First-principles data

At the r²SCAN+D3(BJ)-ATM level, Ta6S11Br (space group P31m) (pair arrangement: intermediate) shows an electronic DOS in a window of about ±0.4 eV centered on the Fermi energy of 0.515 states/eV per atom.

According to PBEsol, TmCd3 (space group Pm-3m) has an electronic DOS in a window of about ±0.4 eV centered on the Fermi energy of 2.397 states/eV per atom, a spin polarization near the Fermi level of -74.09 % and a largest on-site spin moment of 1.276 μB.

According to LDA, ordered TiTa0.5Nb0.5Ge2As2 (space group I4mm) has an electronic DOS in a window of about ±0.4 eV centered on the Fermi energy of 0.291 states/eV per atom and an E_mix (ref. TiNbGe2As2 and TiTaGe2As2, both P4mm) of -0.171 meV/atom.

At the LDA level, W2TiMoSe8 (space group Pmm2) (applied [010]–[100] shear of +0.75%) shows an electronic DOS in a window of about ±0.4 eV centered on the Fermi energy of 0.355 states/eV per atom.

According to r2SCAN, a neutral Si-on-Mg antisite (SiMg) (next to 2 Mg, 8 Rh and 4 Si) in Mg2Rh3Si (space group Cmmm) (36-atom supercell) has an electronic DOS in a window of about ±0.4 eV centered on the Fermi energy of 0.198 states/eV per atom.

According to r²SCAN+SOC, Ga at the Ge position (GaGe) in lanthanum monogermanide (space group Pnma) (doped with 12.5% gallium) has an electronic DOS in a window of about ±0.4 eV centered on the Fermi energy of 0.750 states/eV per atom.

According to BLYP, Mn substituting for Fe in ZrFe4Au (space group F-43m) (1 in 16) has an electronic DOS in a window of about ±0.4 eV centered on the Fermi energy of 0.961 states/eV per atom, a spin polarization near the Fermi level of -38.64 %, a net spin magnetisation per cell of 32.05 μB and a largest on-site spin moment of 2.543 μB.

At the HISS level, pentacopper silicide (space group P-62m) shows an electronic DOS in a window of about ±0.4 eV centered on the Fermi energy of 0.237 states/eV per atom.

At the r2SCAN level, InCuO (space group P2_1/m) shows an electronic DOS in a window of about ±0.4 eV centered on the Fermi energy of 0.130 states/eV per atom.

According to GFN1-xTB (tight binding), NbMoWReSe8 (space group Pmm2) (+1.5% biaxial strain in (010), no Poisson relaxation) has an electronic DOS in a window of about ±0.4 eV centered on the Fermi energy of 0.501 states/eV per atom, a strain energy of 3.472 meV/atom and a direction-averaged in-plane stress σip (positive for tension) of 1.770 GPa.

At the optB88-vdW level, Cu substituting for Au (site 1 of 4) in Au4In3Sn3 (space group P3m1) (1 in 12) shows an electronic DOS in a window of about ±0.4 eV centered on the Fermi energy of 0.367 states/eV per atom.

At the rVV10 level, a neutral Nb interstitial (Nb(i)) in potassium hexachloroniobate(IV) (space group P-3m1) (27-atom supercell) shows an electronic DOS in a window of about ±0.4 eV centered on the Fermi energy of 0.587 states/eV per atom.

At the LDA level, SrCd6ZnAg3 (space group Amm2) shows an electronic DOS in a window of about ±0.4 eV centered on the Fermi energy of 0.400 states/eV per atom.

According to PBEsol, Zr4CoNi (space group I422) has an electronic DOS in a window of about ±0.4 eV centered on the Fermi energy of 1.171 states/eV per atom.

According to TASK, ordered Fe2In0.5Ga0.5 (space group P-3m1) (2:2 superlattice) has an electronic DOS in a window of about ±0.4 eV centered on the Fermi energy of 0.338 states/eV per atom, a spin polarization near the Fermi level of -13.88 % and a largest on-site spin moment of 2.713 μB.

According to AM05, Nb4Mo (space group P-1) has an electronic DOS in a window of about ±0.4 eV centered on the Fermi energy of 1.120 states/eV per atom.